Simulation summary

crystal & symmetry & case & measured & functional & remark & result \\
\hline
Sr₅As₄ & Cmce & at T = 600 K & - & r²SCAN+rVV10 & - & phonon thermal conductivity along the a axis 0.90 W/(m·K); κ_lat (b axis) 0.92 W/(m·K); κL,c 1.0 W/(m·K) \\
Sr₂CaPt₄Sb₃ & P-4m2 & - & - & r²SCAN & - & CIE 1976 lightness 73; CIELAB a* 3; b* coordinate in CIELAB colour space 9; CIELAB chroma C* 9 \\
half-Heusler lithium zinc arsenide & F-43m & CB electrons & - & r²SCAN+SOC & - & maximum power factor divided by relaxation time at 300 K with a Seebeck coefficient magnitude of at least 100 μV/K 1.2 ×10¹⁰ W/(m K² s); maximum power factor divided by relaxation time at 600 K with a Seebeck coefficient magnitude of at least 100 μV/K 22 ×10¹⁰ W/(m K² s) \\
GdCuO2 & R-3m & - & - & r²SCAN & - & site magnetic moment (max.) 6.86 μB; saturation magnetisation μ_0M_s 0.00 T; energy gain of the FM state over the most stable alternative spin configuration -4 meV per magnetic atom \\
BaSn2I6 & R-3m & - & - & r²SCAN+rVV10 shifted to the HSE06 gap & - & computed offset of the absorption onset above the band gap 0.46 eV; photon energy at which the direct absorption coefficient reaches 10 μm⁻¹ 3.44 eV; α_dir(589 nm) 0.00 per μm; photovoltaic efficiency limit of a 0.5 μm film from direct optical transitions 7.2 % \\
ordered PtSi₀.₂₅Ge₀.₇₅ & Pmm2 & - & - & r²SCAN & - & softest optical mode frequency at q = 0 (negative if unstable) -38.48 cm-1 \\
indium-gallium-zinc-oxygen glass (14.3 at.% In, 14.3 at.% Ga, 14.3 at.% Zn and 57.1 at.% O) & - & Al_Ga, mean value for the sites sampled & - & r²SCAN & the same calculation in HSE06 failed its lab check; a learned potential made the glass & ε(0/+) − Ev -0.07 eV \\
danburite (CaSi₂B₂O₈) & - & r2SCAN-D4 optimized structure & refractive index 1.633 (danburite, at 589 nm), size of the birefringence 0.006 (danburite, single crystal, at 589 nm, approximate, yellow natural gem) & r²SCAN & of the electrons alone, at long wavelengths & refractive index (RI) 1.65; optical anisotropy Δn 0.00448 \\
LiZnP(110) (F-43m) on a GaAs(110) (F-43m) substrate & - & - & - & r²SCAN+rVV10 & - & work of separation (WoS) 1.54 J/m²; shortest interatomic distance across the interface 2.41 angstrom; interface dipole barrier -0.855 eV \\
Zn₂Si₂AsP₃ & C2 & Va_Zn & - & r²SCAN with HSE06 band edges & further charges may be stable & ε(-/2+) − Ev 0.26 eV; Ec − ε(-/2+) 1.64 eV; ε(2-/-) − Ev 0.49 eV; Ec − ε(2-/-) 1.41 eV \\
CsPbGaCl₆ & P312 & - & - & r²SCAN & - & softest optical mode frequency at q = 0 (negative if unstable) -35.30 cm-1; mean electronic dielectric constant ε∞ 2.752; direction-averaged n(0) 1.659; birefringence Δn (ne − no) -0.163 \\
Ca2LaTi2O7 & I4/mmm & - & - & r²SCAN+U & - & occupation n_2p per O atom 5.0; centre of gravity of the occupied O 2p states with respect to the Fermi energy -5.66 eV \\
Ti₃AlN(111) (Pm-3m) on a La₂GeI₂(0001) (R-3m) substrate & - & - & - & r²SCAN+rVV10 & - & shortest interatomic distance across the interface 2.88 angstrom; interface dipole barrier 0.28 eV \\
Ca2CoFeO6 & P-1 & - & - & r²SCAN+U & - & average partial charge on calcium by Bader partitioning 1.62 e; average partial charge on cobalt by Bader partitioning 1.77 e; average partial charge on iron by Bader partitioning 1.99 e; average partial charge on oxygen by Bader partitioning -1.16 e \\
silicon carbide (SiC) & P-4m2 & - & SiC (cubic, F-43m): formation enthalpy -65 kJ/mol & r²SCAN & - & heat of formation 0.56 eV/atom \\
SrIr₂Si₂ & I4/mmm & - & - & r²SCAN & - & stiffness coefficient c11 293 GPa; stiffness coefficient c12 107 GPa; stiffness coefficient c13 57.1 GPa; stiffness coefficient c33 124 GPa; stiffness coefficient c44 93.6 GPa; stiffness coefficient c66 135 GPa \\
Ba₂Ca₂BiSbS & I4mm & (110) slab, top layer half a plane of Ca, then Ba₂BiSbS, from the bulk band edges & - & r²SCAN+rVV10 & - & surface ionization energy 2.70 eV \\
Zr₃SiO & Cmcm & - & - & r²SCAN & - & shear modulus μ 93 GPa; tensile modulus 234 GPa \\
Y6NiIn2 & P-62m & neutral Y interstitial, 27-atom cell & - & r²SCAN & - & displacement d_max of the most displaced host atom 2.799 angstrom \\
Sc₂Cr₄Ni₃C₃ & C2/c & - & - & r²SCAN & - & occupation n_3d per Sc atom 1.9; centre of gravity of the occupied Sc 3d states with respect to the Fermi energy -2.70 eV; occupation n_3d per Cr atom 5.1; centre of gravity of the occupied Cr 3d states with respect to the Fermi energy -2.57 eV; occupation n_3d per Ni atom 8.8; centre of gravity of the occupied Ni 3d states with respect to the Fermi energy -2.10 eV \\
KBi(SO₄)₂ & R32 & - & - & r²SCAN & - & heat of formation -1.64 eV/atom \\
Cs₂KIn₂I₅ & C2/m & - & - & N12 & - & harmonic average of the effective mass of holes over crystal directions 2.274 m_0; ΔH_mix relative to Cs₃In₂I₅ (C2/m) and K₃In₂I₅ (C2/m) 1.703 meV/atom \\
MoFe4Ir & F-43m & - & - & r²SCAN & - & unsigned on-site spin magnetic moment (Mo, w/ SOC) 1.02 μB; unsigned on-site spin magnetic moment (Fe, w/ SOC) 2.56 μB; unsigned on-site spin magnetic moment (Ir, w/ SOC) 0.35 μB; spin contribution to the total magnetic moment with SOC 9.02 μB per formula unit \\
Mn₂RuAl & F-43m & - & - & r²SCAN & - & plasma energy 3.73 eV; Fermi velocity vF (rms) 4.71 ×10⁵ m/s; product of electrical resistivity ρ and carrier mean free path λ 16.9 ×10⁻¹⁶ Ω m² \\